Co2 Rh1 Sc2 Sn2 (Cm) | HSE06 | unit cell volume: 233.2 Å³ | number of formula units Z: 2 | volume per atom: 16.66 Å³
MgIn2SnAs4 (C2) | PET-MAD-S 1.6 (machine-learned potential) | unit cell volume (16 atoms): 449.7 Å³
ZrSb2O6F2 (P-3m1) | r2SCAN+D3(BJ) | unit cell volume: 163.1 Å³ | number of formula units Z: 1
cinnabar CdTe (P3₁21) | r2SCAN | unit cell volume (6 atoms): 187.1 Å³